r2SCAN+rVV10 predicts that KCs2AsCl6 (No. 225) has an energy above the ground-state hull of 32 meV/atom, an E_coh per atom of 3.13 eV atom⁻¹ and a D_calc of 3.11 g/cm³.